DFT results

We ran r2SCAN + spin-orbit coupling on AgCuZrTe3 (C2/m) (remark: The undoped crystal's own electrons and holes change the coefficient by 10 μV/K or more up to 10¹⁸ per cm³ at 300 K, up to 10¹⁹ at 600 K and up to 10²⁰ at 900 K, and the second set's often at heavier doping and lower temperature too. Those values hang on the gap, and on giving electrons and holes the same relaxation time. r2SCAN usually makes a gap too narrow. HSE06 gives these bands a gap of 0.54 eV) and found that its undoped conductivity over relaxation time (best conducting, 300 K) is 0.033 ×10¹⁸ per Ω m s, its undoped conductivity over relaxation time (best conducting, 600 K) is 1.1 ×10¹⁸ per Ω m s, its undoped conductivity over relaxation time (best conducting, 900 K) is 4.0 ×10¹⁸ per Ω m s, its undoped conductivity over relaxation time (second, 300 K) is 0.0076 ×10¹⁸ per Ω m s, its undoped conductivity over relaxation time (second, 600 K) is 0.25 ×10¹⁸ per Ω m s and its undoped conductivity over relaxation time (second, 900 K) is 0.99 ×10¹⁸ per Ω m s.
When Y3AlC3 (Pmma) is calculated with HSE06 + spin-orbit coupling, the undoped conductivity over relaxation time (300 K) is 250 ×10¹⁸ per Ω m s, the undoped conductivity over relaxation time (600 K) is 250 ×10¹⁸ per Ω m s and the undoped conductivity over relaxation time (900 K) is 250 ×10¹⁸ per Ω m s.
We ran HSE06 + spin-orbit coupling on InAlSb2 (I-42d) and found that its undoped conductivity over relaxation time (a, 600 K) is 4.9e-05 ×10¹⁸ per Ω m s, its undoped conductivity over relaxation time (a, 900 K) is 0.0048 ×10¹⁸ per Ω m s, its undoped conductivity over relaxation time (c, 600 K) is 4.6e-05 ×10¹⁸ per Ω m s and its undoped conductivity over relaxation time (c, 900 K) is 0.0044 ×10¹⁸ per Ω m s.
We ran HSE06 + spin-orbit coupling on CaIn2 (P6_3/mmc) and found that its undoped conductivity over relaxation time (300 K) is 94 ×10¹⁸ per Ω m s, its undoped conductivity over relaxation time (600 K) is 96 ×10¹⁸ per Ω m s and its undoped conductivity over relaxation time (900 K) is 100 ×10¹⁸ per Ω m s.